First-principles data

When tetragonal NbNaRb2O4 (space group I-42m) is calculated with GGA-PBEsol, the wavenumber of the lowest-lying optical phonon at the Brillouin zone centre (negative if imaginary) is 65.93 cm-1.
When alpha-As2Te3 (+1% (001) biaxial strain) is calculated with PET-MAD-S 1.6+D3(BJ) (machine-learned potential), the wavenumber of the lowest-lying optical phonon at the Brillouin zone centre (negative if imaginary) is 36.24 cm-1.
When orthorhombic Zn2N (space group Pnnm) (in the Co2N lattice) is calculated with HSE, the wavenumber of the lowest-lying optical phonon at the Brillouin zone centre (negative if imaginary) is -53.52 cm-1.
When tetragonal Fe2LaSrO5 (space group P4/mmm) is calculated with GGA-PBEsol, the wavenumber of the lowest-lying optical phonon at the Brillouin zone centre (negative if imaginary) is 80.36 cm-1.
We ran GGA-PBEsol on rhombohedral Mg2Ge3S3Se2 (space group R-3m) and found that its wavenumber of the lowest-lying optical phonon at the Brillouin zone centre (negative if imaginary) is 34.35 cm-1.
When tetragonal GaIn4P4As (space group I-4m2) (at a pressure of 1 GPa) is calculated with PET-OMAD-S (machine-learned potential), the wavenumber of the lowest-lying optical phonon at the Brillouin zone centre (negative if imaginary) is 45.43 cm-1.
We ran r²SCAN on monoclinic Zn2Cd3STe4 (space group Cm) (-1.2% (010) biaxial strain) and found that its wavenumber of the lowest-lying optical phonon at the Brillouin zone centre (negative if imaginary) is 31.98 cm-1.
When triclinic PbSnCd2PSb3 (space group P1) is calculated with PET-OMAD-S (machine-learned potential), the wavenumber of the lowest-lying optical phonon at the Brillouin zone centre (negative if imaginary) is 33.33 cm-1.
We ran PET-MAD-S 1.6 (machine-learned potential) on HfZr2Co3Zn3In3 (space group Imm2) (+1.5% biaxial strain in the (001) plane) and found that its wavenumber of the lowest-lying optical phonon at the Brillouin zone centre (negative if imaginary) is 44.63 cm-1.
When tetragonal GaCd2AgSe4 (space group I-4) is calculated with r²SCAN, the wavenumber of the lowest-lying optical phonon at the Brillouin zone centre (negative if imaginary) is 36.43 cm-1.
When Li2AgZn (space group P4/mmm) (at 6 GPa) is calculated with HISS, the wavenumber of the lowest-lying optical phonon at the Brillouin zone centre (negative if imaginary) is 115.0 cm-1.
We ran GGA-PBEsol on orthorhombic Nb3SnC2Ge2 (space group Pmm2) and found that its wavenumber of the lowest-lying optical phonon at the Brillouin zone centre (negative if imaginary) is -54.48 cm-1.
We ran r²SCAN on trigonal SnGe (space group P3m1) and found that its wavenumber of the lowest-lying optical phonon at the Brillouin zone centre (negative if imaginary) is 37.25 cm-1.
We ran PBEsol+D3 on cubic BiAgSrBa (space group F-43m) and found that its wavenumber of the lowest-lying optical phonon at the Brillouin zone centre (negative if imaginary) is 63.83 cm-1.
When Sn2PtS3Se3 (space group P3m1) is calculated with SevenNet-l3i5+D3(BJ) (machine-learned potential), the wavenumber of the lowest-lying optical phonon at the Brillouin zone centre (negative if imaginary) is 28.05 cm-1.
When rhombohedral GaIn4P2Sb3 (space group R3m) (+0.8% (0001) biaxial strain) is calculated with r²SCAN, the wavenumber of the lowest-lying optical phonon at the Brillouin zone centre (negative if imaginary) is 28.41 cm-1.
When tetragonal Al2ZnAuY (space group I4mm) is calculated with GGA-PBEsol, the wavenumber of the lowest-lying optical phonon at the Brillouin zone centre (negative if imaginary) is 87.17 cm-1, the basal-plane resistivity due to electron-phonon scattering at 300 K is 13.79 μΩ·cm, the ρph(300 K) along c is 17.93 μΩ·cm, the λ is 0.359 and the electron mean free path at 300 K is 9.210 nm.
When orthorhombic TiTaGe (space group Fmmm) is calculated with GGA-PBEsol, the wavenumber of the lowest-lying optical phonon at the Brillouin zone centre (negative if imaginary) is 101.0 cm-1, the λ is 0.371 and the electron mean free path at 300 K is 4.431 nm.
When orthorhombic Os2YLaGe2Si4 (space group Amm2) is calculated with r²SCAN, the wavenumber of the lowest-lying optical phonon at the Brillouin zone centre (negative if imaginary) is 89.92 cm-1.
We ran HSE06+D3(BJ) on 2H-TaSe2 (space group P63/mmc) (+1.6% uniaxial strain along [1-100]) and found that its wavenumber of the lowest-lying optical phonon at the Brillouin zone centre (negative if imaginary) is 20.95 cm-1.
We ran r²SCAN on rhombohedral Al3Ga2N5 (space group R3m) and found that its wavenumber of the lowest-lying optical phonon at the Brillouin zone centre (negative if imaginary) is 99.38 cm-1, its direction-averaged optical dielectric constant is 4.683, its isotropically averaged refractive index n(λ → ∞) is 2.164 and its optical birefringence (extraordinary minus ordinary) is -0.003.
When orthorhombic GaBP2 (space group Pmc21) is calculated with PET-OMAD-S (machine-learned potential), the wavenumber of the lowest-lying optical phonon at the Brillouin zone centre (negative if imaginary) is 91.71 cm-1.
We ran GGA-PBEsol on FeB-type HfSi (space group Pnma) (+0.5% biaxial strain in the (100) plane) and found that its wavenumber of the lowest-lying optical phonon at the Brillouin zone centre (negative if imaginary) is 109.7 cm-1.
We ran PET-OMAD-S (machine-learned potential) on rhombohedral Cd3Hg4Se2Te5 (space group R3m) and found that its wavenumber of the lowest-lying optical phonon at the Brillouin zone centre (negative if imaginary) is 12.84 cm-1.
We ran r²SCAN on RbK2I3 (space group P-3m1) and found that its wavenumber of the lowest-lying optical phonon at the Brillouin zone centre (negative if imaginary) is 41.39 cm-1.
When triclinic GeB2ZrS3O3 (space group P1) is calculated with GGA-PBEsol, the wavenumber of the lowest-lying optical phonon at the Brillouin zone centre (negative if imaginary) is 54.45 cm-1, the direction-averaged optical dielectric constant is 5.573 and the isotropically averaged refractive index n(λ → ∞) is 2.361.
We ran GGA-PBEsol on wurtzite SiGe (under +3.6% shear between [11-20] and [0001]) and found that its wavenumber of the lowest-lying optical phonon at the Brillouin zone centre (negative if imaginary) is 65.82 cm-1.
We ran MACE-MPA-0 (machine-learned potential) on rhombohedral CaB2GeO6 (space group R-3) and found that its wavenumber of the lowest-lying optical phonon at the Brillouin zone centre (negative if imaginary) is 171.0 cm-1.
We ran r²SCAN on monoclinic AgRh2La2 (space group P2/m) (+2.4% (001) biaxial strain, out-of-plane dimension fixed) and found that its wavenumber of the lowest-lying optical phonon at the Brillouin zone centre (negative if imaginary) is 38.52 cm-1.
When rhombohedral LaBaNO (space group R3m) is calculated with AM05, the wavenumber of the lowest-lying optical phonon at the Brillouin zone centre (negative if imaginary) is 58.81 cm-1.
We ran GGA-PBEsol on monoclinic Lu4N2O3 (space group C2/m) and found that its wavenumber of the lowest-lying optical phonon at the Brillouin zone centre (negative if imaginary) is 70.94 cm-1, its direction-averaged optical dielectric constant is 5.663 and its isotropically averaged refractive index n(λ → ∞) is 2.380.
When tetragonal Li2NaBrI2 (space group I4/mmm) (at a pressure of 2 GPa) is calculated with GGA-PBEsol, the wavenumber of the lowest-lying optical phonon at the Brillouin zone centre (negative if imaginary) is 45.37 cm-1, the direction-averaged optical dielectric constant is 4.000, the isotropically averaged refractive index n(λ → ∞) is 2.000 and the optical birefringence (extraordinary minus ordinary) is -0.026.